According to PBEsol+DMFT at 600 K with a fixed double counting, Ti3Zn2N (P4132) (double counting: fixed, bands: pbesol, kelvin: 600) has a magnetic ions' share of the states at the poorer edge of the gap by DMFT, taken as 0 if there is no gap or a wide band sets it of 0.00 % and an electronic heat capacity coefficient by DMFT of 19.8 mJ/(mol K²).
According to r²SCAN, Sc4S3 (Cmmm) has an isochoric heat capacity (50 K) of 26.6 J/(mol K), an isochoric heat capacity (100 K) of 79.8 J/(mol K), an isochoric heat capacity (200 K) of 135.8 J/(mol K), an isochoric heat capacity (298 K) of 154.7 J/(mol K), an isochoric heat capacity (600 K) of 169.4 J/(mol K) and an isochoric heat capacity (1000 K) of 172.9 J/(mol K).
At the r²SCAN level, orthorhombic ScZr2Zn (#71) shows an energy above hull of 79 meV/atom, a cohesive energy of 4.35 eV/atom, a states at Fermi level of 0.88 per eV per atom, an unenhanced Sommerfeld coefficient of 8.28 mJ/(mol K²) and a density of 5.72 g/cm³.
According to r²SCAN, orthorhombic ZrCoAu (#63) has an energy above hull of 51 meV/atom, a cohesive energy of 5.02 eV/atom, a states at Fermi level of 0.43 per eV per atom, an unenhanced Sommerfeld coefficient of 3.06 mJ/(mol K²), a density of 11.45 g/cm³ and a formation energy with spin-orbit coupling of -0.423 eV/atom.
At the r²SCAN level, NbRhAl2 (P4/mmm) shows a lowest optical phonon at the zone centre (negative if imaginary) of 145.5 cm⁻¹, a mean linear thermal expansion coefficient at 300 K of 7.830 10⁻⁶/K, a mean Grüneisen parameter at 300 K of 1.661, a heat capacity at constant pressure at 300 K of 90.80 J/(mol K) and an entropy at 298.15 K of 100.92 J/(mol K).
Experiment gives MnB (Pnma) a Sommerfeld coefficient of 5.48 mJ/(mol K²) and a density of 6.45 g/cm³ (orthorhombic, 298 K). At the r²SCAN level, FeB-type MnB (#62) shows an energy above hull of 0.0 meV/atom, a cohesive energy of 5.18 eV/atom, a states at Fermi level of 0.19 per eV per atom, an unenhanced Sommerfeld coefficient of 0.90 mJ/(mol K²) and a density of 6.56 g/cm³.
According to r²SCAN, rhombohedral CaIn2As2 (#166) has an entropy at 298.15 K of 190.95 J/(mol K).
At the PBEsol+DMFT level, NbPd4 (I4/m) shows an electronic heat capacity coefficient γ of 7.605 mJ/(mol K²).
At the r²SCAN level, Ta2AsP3 (P1) shows a mean linear thermal expansion coefficient at 300 K of 5.691 10⁻⁶/K, a mean Grüneisen parameter at 300 K of 1.257, a heat capacity at constant pressure at 300 K of 132.84 J/(mol K) and an entropy at 298.15 K of 147.30 J/(mol K).
At the PBEsol+DMFT level, cubic Ni7Sn (#225) shows an electronic heat capacity coefficient γ of 79.928 mJ/(mol K²).
At the r²SCAN level, tetragonal Sc4Rh3Ga (#123) shows an energy above hull of 11 meV/atom, a cohesive energy of 5.37 eV/atom, a states at Fermi level of 0.34 per eV per atom, an unenhanced Sommerfeld coefficient of 6.40 mJ/(mol K²) and a density of 6.78 g/cm³.
According to PET-OMAD, anharmonic (SCPH), at 300 K, on a structure that the potential relaxed and DFT didn't, trigonal Ga2Al4O9 (#165) (temperature: 300) has a volume at 300 K by SCPH in a learned potential of 9.05 Å³ per atom and a vibrational entropy at 300 K by SCPH in a learned potential of 192 J/(mol K).
According to r²SCAN, cubic TaFeRuGa (#216) has an isochoric heat capacity (50 K) of 16.4 J/(mol K), an isochoric heat capacity (100 K) of 53.6 J/(mol K), an isochoric heat capacity (200 K) of 84.0 J/(mol K), an isochoric heat capacity (298 K) of 92.0 J/(mol K), an isochoric heat capacity (600 K) of 97.6 J/(mol K) and an isochoric heat capacity (1000 K) of 99.2 J/(mol K).
According to r²SCAN, orthorhombic TiPd6In5 (#65) has an energy above hull of 8 meV/atom, a cohesive energy of 4.02 eV/atom, a states at Fermi level of 0.40 per eV per atom, an unenhanced Sommerfeld coefficient of 11.3 mJ/(mol K²) and a density of 10.18 g/cm³.
According to r²SCAN, orthorhombic Cm2Ni2Cu (#71) has an energy above hull of 0.0 meV/atom, a cohesive energy of 4.44 eV/atom, a states at Fermi level of 0.52 per eV per atom, an unenhanced Sommerfeld coefficient of 1.49 ×10⁻⁴ k_B/K per atom, a density of 12.45 g/cm³ and a net moment of 0.00 μB per formula unit.
At the r²SCAN level, Rh2UO6 (P42/mnm) shows an isochoric heat capacity (50 K) of 21.6 J/(mol K), an isochoric heat capacity (100 K) of 64.8 J/(mol K), an isochoric heat capacity (200 K) of 131.4 J/(mol K), an isochoric heat capacity (298 K) of 168.3 J/(mol K), an isochoric heat capacity (600 K) of 207.0 J/(mol K) and an isochoric heat capacity (1000 K) of 217.8 J/(mol K).
At the r²SCAN level, NiGa with 3 of 10 Ga atoms replaced by Pb (remark: it fails the test of stability) shows a volume change on forming from the elements of -12.85 %, a heat of formation of -0.1353 eV/atom and an energy above competing phases of 0.1850 eV/atom.
At the r²SCAN level, CuAu14Si (Amm2) shows an energy above hull of 50 meV/atom, a cohesive energy of 3.49 eV/atom, a states at Fermi level of 0.30 per eV per atom, an unenhanced Sommerfeld coefficient of 11.2 mJ/(mol K²), a density of 17.19 g/cm³ and a formation energy with spin-orbit coupling of 0.032 eV/atom.
According to PBEsol+DMFT, cubic GaFe3N4 (#215) has an electronic heat capacity coefficient γ of 20.248 mJ/(mol K²).
According to PBEsol+DMFT, trigonal NiBiTe (#156) has an electronic heat capacity coefficient γ of 3.117 mJ/(mol K²).
At the r²SCAN level, Co5Ni (Cmmm) shows an energy above hull of 20 meV/atom, a cohesive energy of 4.71 eV/atom, a states at Fermi level of 0.83 per eV per atom, an unenhanced Sommerfeld coefficient of 11.70 mJ/(mol K²) and a density of 9.09 g/cm³.
At the r²SCAN level, orthorhombic SrLaNi2Ge4 (#38) shows an energy above hull of 1 meV/atom, a cohesive energy of 4.50 eV/atom, a states at Fermi level of 0.43 per eV per atom, an unenhanced Sommerfeld coefficient of 8.00 mJ/(mol K²) and a density of 6.75 g/cm³.
As measured, Co2B (I4/mcm) has a Sommerfeld coefficient of 13.401 mJ/(mol K²). According to PBEsol+DMFT at 600 K with a fixed double counting, Co2B (I4/mcm) has a magnetic ions' share of the states at the poorer edge of the gap by DMFT, taken as 0 if there is no gap or a wide band sets it of 0.00 % and an electronic heat capacity coefficient by DMFT of 32.91 mJ/(mol K²).
At the r2SCAN+rVV10 level, monoclinic Ag2CdP2S6 (#15) shows a vibrational entropy (50 K) of 58 J/(mol K), a vibrational entropy (100 K) of 134 J/(mol K), a vibrational entropy (200 K) of 258 J/(mol K), a vibrational entropy (298 K) of 349 J/(mol K), a vibrational entropy (600 K) of 526 J/(mol K) and a vibrational entropy (1000 K) of 662 J/(mol K).
According to r²SCAN, monoclinic LaIrF7 (#14) has a vibrational entropy (50 K) of 26.1 J/(mol K), a vibrational entropy (100 K) of 79.2 J/(mol K), a vibrational entropy (200 K) of 173.7 J/(mol K), a vibrational entropy (298 K) of 243.9 J/(mol K), a vibrational entropy (600 K) of 386.1 J/(mol K) and a vibrational entropy (1000 K) of 497.7 J/(mol K).
At the PBEsol+DMFT level, tetragonal Sc2TiN3 (#139) shows an electronic heat capacity coefficient γ of 3.588 mJ/(mol K²).
Experiment gives unstrained MnB2 (P6/mmm) a Sommerfeld coefficient of 4.44 mJ/(mol K²). According to PBEsol+DMFT, hexagonal MnB2 (#194) (in the WB2 lattice) has an electronic heat capacity coefficient γ of 25.209 mJ/(mol K²).
According to PBEsol+DMFT, cubic ZrRuFeSn (#216) has an electronic heat capacity coefficient γ of 1.128 mJ/(mol K²).
According to PBEsol+DMFT, tetragonal Ni2AuZn (#139) (-2.25% isotropic strain within the (001) plane) has an electronic heat capacity coefficient γ of 12.876 mJ/(mol K²).
At the r2SCAN+U level, double perovskite Ba2MnMoO6 shows an isochoric heat capacity (50 K) of 47 J/(mol K), an isochoric heat capacity (100 K) of 108 J/(mol K), an isochoric heat capacity (200 K) of 175 J/(mol K), an isochoric heat capacity (298 K) of 206 J/(mol K), an isochoric heat capacity (600 K) of 236 J/(mol K) and an isochoric heat capacity (1000 K) of 244 J/(mol K).
At the r²SCAN level, MgPd3Al3 (R-3m) shows an energy above hull of 110 meV/atom, a cohesive energy of 4.25 eV/atom, a states at Fermi level of 0.41 per eV per atom, an unenhanced Sommerfeld coefficient of 6.79 mJ/(mol K²) and a density of 6.27 g/cm³.
At the PBEsol+DMFT level, the (100) face of orthorhombic Ni3Sn2Sb (#63) (5.9 Å thin film) shows an electronic heat capacity coefficient γ of 8.262 mJ/(mol K²).